DFT results

At the PBEsol level, AlGaCu₂Co₂Ti₂ [P4̄m2, #115] shows a volume of the unit cell of 100.7 Å³ and a number of formula units Z of 1.

At the CHGNet 0.3.0 (machine-learned potential) level, CoMgF₄ [Cmmm, #65] shows a volume of the unit cell (Z = 2) of 141.3 Å³.

At the PBEsol level, ordered MgS₀.₅Te₀.₅ [R3m, #160] shows a volume of the unit cell (hexagonal axes, 12 atoms) of 330.4 Å³.

According to PET-MAD-S 1.6+D3(BJ) (machine-learned potential), Zn4SSeTe2 [I-4] has a volume of the unit cell (16 atoms) of 386.2 Å³.

At the r2SCAN level, AgTiZr [P4/nmm, #129] shows a volume of the unit cell of 114.7 Å³, a number of formula units Z of 2 and a volume per atom of 19.11 Å³.

According to PET-MAD-S 1.6 (machine-learned potential), t-Te has a volume of the unit cell (3 atoms) of 109.6 Å³.

According to optB88-vdW, Mg2GeSiP4 [I-4] has a volume of the unit cell of 349.6 Å³, a number of formula units Z of 2 and a volume per atom of 21.85 Å³.

According to r2SCAN, CdPbSrO₂ICl [Cm, #8] has a volume of the unit cell (14 atoms) of 343.3 Å³.

According to PBEsol, B1 CdTe has a volume of the unit cell of 214.2 Å³, a number of formula units Z of 4 and a volume per atom of 26.78 Å³.

At the r2SCAN0 level, Hg₃Mg₃S₄Se₂ [P3m1, #156] shows a volume of the unit cell (Z = 1) of 301.2 Å³.

At the PET-OMat-S+D3(BJ) (machine-learned potential) level, Ga₂TeSe [P6̄m2, #187] shows a volume of the unit cell of 217.3 Å³ and a number of formula units Z of 2.

At the r2SCAN level, B20 RuSi shows a volume of the unit cell of 104.2 Å³ and a number of formula units Z of 4.

According to r2SCAN+SOC, C15 Rh₂La has a volume of the unit cell (Z = 8) of 448.2 Å³ and a volume per atom of 18.67 Å³.

At the PBE+U level, CrV₂Mn₂O₈ [Cmce, #64] shows a volume of the unit cell of 646.9 Å³, a number of formula units Z of 4 and a volume per atom of 12.44 Å³.

At the PBE level, Al₁₀TaNb [P312, #149] shows a volume of the unit cell of 195.8 Å³ and a number of formula units Z of 1.

At the PET-OMat-S (machine-learned potential) level, B1 MgSe shows a volume of the unit cell of 167.0 Å³, a number of atoms in the cell of 8 and a volume per atom of 20.87 Å³.

At the r2SCAN level, ScSiO₂N [Pna2₁, #33] shows a volume of the unit cell (Z = 4) of 186.2 Å³ and a volume per atom of 9.310 Å³.

According to r2SCAN, RhNaO₂ [Fd3̄m, #227] has a volume of the unit cell (64 atoms) of 685.5 Å³.

According to r2SCAN, NbTaSi₂ [R3̄m, #166] has a volume of the unit cell (hexagonal axes) of 202.9 Å³ and a number of formula units Z of 3.

According to r2SCAN+rVV10, KAgF4 [I4/mcm] has a volume of the unit cell (Z = 4) of 381.6 Å³ and a volume per atom of 15.90 Å³.

According to PET-OMat-S (machine-learned potential), spinel Rh₂CuS₄ [Fd3̄m, #227] has a volume of the unit cell of 957.8 Å³ and a number of formula units Z of 8.

At the PBEsol level, γ′-AlCo₃ shows a volume of the unit cell of 43.98 Å³, a number of atoms in the cell of 4 and a volume per atom of 11.00 Å³.

According to PBEsol, GaInSbP₃ [P3m1, #156] has a volume of the unit cell of 145.2 Å³ and a number of atoms in the cell of 6.

At the PET-MAD-S 1.6 (machine-learned potential) level, MoTiN₂ [P3m1, #156] shows a volume of the unit cell of 158.5 Å³ and a number of atoms in the cell of 16.

At the r2SCAN+rVV10 level, IrSnSe [P2₁/c, #14] shows a volume of the unit cell of 241.8 Å³ and a number of formula units Z of 4.

At the rVV10 level, C₄H₄Cl₂HgN₂ [C2/c, #15] shows a volume of the unit cell (Z = 4) of 684.3 Å³ and a volume per atom of 13.16 Å³.

According to PBEsol, GaInN₂ [R3m, #160] has a volume of the unit cell (hexagonal axes) of 321.7 Å³ and a number of formula units Z of 6.

According to PBEsol, Al₂Ga₃BAs₆ [P3m1, #156] has a volume of the unit cell (12 atoms) of 254.5 Å³.

At the r2SCAN level, Ac₄O₄BrCl₃ [I4mm, #107] shows a volume of the unit cell of 529.6 Å³ and a number of atoms in the cell of 24.

According to r2SCAN, YBaS₂F [P4/mmm, #123] has a volume of the unit cell (5 atoms) of 124.1 Å³ and a volume per atom of 24.81 Å³.

At the PBEsol level, CoMg8 [P-62m] shows a volume of the unit cell (9 atoms) of 184.2 Å³.

According to optB88-vdW, SnRbCsBr₆ [F4̄3m, #216] has a volume of the unit cell (36 atoms) of 1246 Å³.